Task: estimate the DFT-r2SCAN result for V6IrAl in Pm-3, No. 200.
Answer: unit cell volume 107.8 Å³, number of formula units Z 1 and volume per atom 13.48 Å³

Task: estimate the DFT-PBEsol result for Nb4ZnAlC2 in P-6m2, No. 187.
Answer: cell volume 114.6 Å³ and number of atoms in the cell 8

Q: What does DFT-PBEsol give for ScAgSSe in Cm, No. 8?
A: The unit cell volume (8 atoms) is 158.5 Å³.

Q: What does DFT-r2SCAN give for CaAu2 in Imma?
A: The cell volume V (Z = 4) is 268.7 Å³ and the volume per atom is 22.39 Å³.

Q: What does DFT-PBEsol give for Hf3Ge3N8 in Imm2, No. 44?
A: The conventional cell volume (28 atoms) is 333.4 Å³.

Q: What does PET-OMAD-S (machine-learned potential) give for CdHgZn6Te8 in Cm, No. 8?
A: The volume of the conventional unit cell is 945.7 Å³ and the number of atoms in the cell is 32.

Task: estimate the DFT-r2SCAN result for Al3AsSb2 in I-4m2, No. 119.
Answer: volume of the unit cell (Z = 2) 325.9 Å³ and volume per atom 27.16 Å³

Q: What does PET-MAD-S 1.6 (machine-learned potential) give for W2ZnSe4 in Fd-3m, No. 227?
A: The volume of the conventional unit cell (Z = 8) is 1165 Å³.

Task: estimate the DFT-r2SCAN result for V2Mo3Cr2 in C2/m, No. 12.
Answer: unit cell volume (Z = 2) 198.1 Å³

Task: estimate the GFN1-xTB (tight binding) result for Ga3AlNAs3 in Pmm2, No. 25.
Answer: unit cell volume 161.7 Å³ and number of atoms in the cell 8

Task: estimate the DFT-r2SCAN result for Cu3Au-type PtCu3.
Answer: cell volume (Z = 1) 50.14 Å³ and volume per atom 12.54 Å³

Task: estimate the DFT-r2SCAN result for ZrSnGe2 in Cmcm.
Answer: unit cell volume (Z = 8) 667.8 Å³ and volume per atom 20.87 Å³

Task: estimate the r2SCAN+rVV10 result for HgIn4Br4 in C2/m, No. 12.
Answer: volume of the conventional unit cell 605.5 Å³ and number of atoms in the cell 18

Q: What does DFT (LDA) give for ZrTaTi2Si4 in Pmmm, No. 47?
A: The cell volume V (8 atoms) is 120.4 Å³.

Q: What does HISS give for Sc3MgAg2 in P4/mmm, No. 123?
A: The volume of the unit cell is 128.4 Å³ and the number of formula units Z is 1.

Task: estimate the DFT-r2SCAN result for Rb2ZrO3 in P63/mcm, No. 193.
Answer: unit cell volume 404.9 Å³ and number of atoms in the cell 24